We ran r2SCAN+rVV10 on a random alloy of Pb0.867Ge0.133Se (Fm-3m) and found that its average first-neighbour Pb–Se interatomic distance is 3.07 Å and its average first-neighbour Ge–Se interatomic distance is 2.96 Å.
When monoclinic BiVO₄(010) grown on ferroelectric orthorhombic HfO₂(100) is calculated with r2SCAN+rVV10 with HSE06 band edges, the valence band lineup (BiVO₄ measured from HfO₂) is 0.668 eV and the conduction band lineup (BiVO₄ measured from HfO₂) is -2.23 eV.
When RhZrAs (F4̄3m) is calculated with DFT-r2SCAN, the electron–LO-phonon coupling constant α_e is 0.256, the stabilisation energy of the electron polaron is 8.2 meV, the e⁻ polaron eff. mass is 0.41 m₀, the valence-band Fröhlich constant is 0.273, the polaron binding energy E_p (holes) is 8.8 meV and the h⁺ polaron eff. mass is 0.52 m₀.
We ran DFT-r2SCAN on K2Ag2TiS4 (C222) and found that its unit-cell edge length a is 5.943 Å, its unit-cell edge length b is 12.99 Å, its unit-cell parameter c is 5.910 Å, its crystal density is 3.422 g/cm3 and its average nearest-neighbour interatomic distance is 2.582 Å.
We ran DFT-r2SCAN on Hf2ZrNiIr2Al3 (Amm2) and found that its number of 5d electrons per iridium atom in filled states is 8.0, its mean energy of the filled iridium 5d states measured from the Fermi level is -3.36 eV, its number of 3p electrons per aluminum atom in filled states is 2.4 and its mean energy of the filled aluminum 3p states measured from the Fermi level is -3.29 eV.
When barium on the cesium site in elpasolite ErNaCs₂Cl₆ is calculated with r2SCAN+rVV10 with HSE06 band edges (remark: further charges may be stable), the zero-phonon line (ZPL) for hole capture at q = 0 is 5.40 eV, the E_rel (h⁺ capture at q = 0) is 1.15 eV, the average phonon energy for hole capture in charge state 0 is 19 meV, the S (Huang–Rhys, lower bound) for h⁺ capture at q = 0 is 59.5, the crossing-point barrier for nonradiative multiphonon hole capture by the center in charge state 0 is 3.93 eV and the peak photon energy emitted if hole capture by the 0 charge state is radiative is 4.25 eV.
We ran r2SCAN+rVV10 on DySBr (Pmmn) and found that its shortest Dy–S bond length is 2.71 Å and its shortest Dy–Br bond length is 2.80 Å.
We ran DFT-r2SCAN on ScY₁₂C₇ (R3̄) and found that its DOS at E_F is 0.43 per eV per atom.
We ran DFT-HSE06 on FeGa8Si7O28 (P1) and found that its calculated E_g is 2.5 eV.
We ran HSE06+SOC on Tl2PbZrSe4 (C2/c) and found that its undoped electrical conductivity over relaxation time along the best-conducting direction at 600 K is 0.0012 ×10¹⁸ per Ω m s, its undoped electrical conductivity over relaxation time along the best-conducting direction at 900 K is 0.032 ×10¹⁸ per Ω m s, its σ/τ (no doping, second principal direction, T = 600 K) is 0.00072 ×10¹⁸ per Ω m s, its σ/τ (no doping, second principal direction, T = 900 K) is 0.018 ×10¹⁸ per Ω m s, its smallest eigenvalue of the σ/τ tensor at zero doping and 600 K is 0.00068 ×10¹⁸ per Ω m s and its smallest eigenvalue of the σ/τ tensor at zero doping and 900 K is 0.018 ×10¹⁸ per Ω m s.
We ran DD-RSH-CAM on S on Zn's site in 15R-ZnS (R3m) (site 3a at 0 0 0) and found that its charge-state transition level (-2/-1) referenced to the VBM is 2.66 eV and its charge-state transition level (-2/-1) under the CBM is 1.48 eV.
We ran DFT-PBEsol on Al6WO12 (R-3) (at 4 GPa) and found that its lowest zone-centre optic mode frequency (negative when imaginary) is 190.2 cm⁻¹, its relative permittivity ε_r (electronic contribution, averaged over directions) is 4.287, its directionally averaged long-wavelength refractive index is 2.070 and its birefringence Δn (n_e − n_o) is -0.040.
When Al₂Au₄MgLa (R3̄m) is calculated with DFT-r2SCAN, the K_0 is 99 GPa.
When Ba₆Mn₅V₂O₄₂P₁₁ (P1) is calculated with r2SCAN+U, the V/N is 13 Å³ per atom.
We ran r2SCAN+rVV10 on KLi₂O₃H₃ (P2₁/m) and found that its single-crystal elastic constant C11 is 74.8 GPa, its single-crystal elastic constant C12 is 22.9 GPa, its single-crystal elastic constant C13 is 23.3 GPa, its single-crystal elastic constant C22 is 84.9 GPa, its single-crystal elastic constant C23 is 18.8 GPa and its single-crystal elastic constant C33 is 69.4 GPa.
When copper germanide (Cu₃Ge) (I4/mmm) is calculated with DFT-r2SCAN, the nearest-neighbour Cu–Cu distance is 2.59 Å and the shortest Cu–Ge bond length is 2.59 Å.
When InNbS2 (P63/mmc) is calculated with DFT-r2SCAN, the unscreened free-electron (Drude) plasma energy is 2.38 eV, the minimum Drude plasma frequency over polarization directions is 2.01 eV, the energy of the lowest plasmon mode is 19.18 eV, the solar absorptance α_s (opaque) is 57 %, the visible light transmission (VLT) through a 10 nm film is 33 % and the width of the energy range where the principal components of Re ε differ in sign is 0.00 eV.
When PtCaSi₂ (Cmcm) is calculated with DFT-r2SCAN, the K_0 is 107 GPa.
We ran MACE-MPA-0 (machine-learned potential) on RuIrScB₂ (I4̄m2) (remark: without LO-TO splitting) and found that its highest-frequency Γ mode without LO–TO splitting is 457 cm⁻¹.
We ran DFT-r2SCAN on Zr2TiNi3PdAs4 (Pm) and found that its shortest Ni–As bond length is 2.34 Å, its shortest Pd–As bond length is 2.47 Å, its shortest Zr–As bond length is 2.60 Å and its shortest Ti–As bond length is 2.66 Å.
When NaPO3NH3 (P63) is calculated with DFT-r2SCAN, the static relative permittivity is 5.
When CdSnPb₂Te₄ (R3m) (R3m order with 30% unlike pairs) is calculated with DFT (LDA) (remark: doubtful: it includes the strain energy of another functional's geometry), the heat of formation is -0.3 eV atom⁻¹.
When the (100) face of lead orthogermanate (Pb₂GeO₄) (P4₂/mbc) is calculated with DFT-r2SCAN, the surface energy γ is 0.3 J m⁻².
When half-Heusler titanium nickel tin is calculated with DFT-r2SCAN, the electron–LO-phonon coupling constant α_e is 0.215, the stabilisation energy of the electron polaron is 7.7 meV, the e⁻ polaron eff. mass is 0.86 m₀, the valence-band Fröhlich constant is 0.279 and the polaron binding energy E_p (holes) is 10 meV.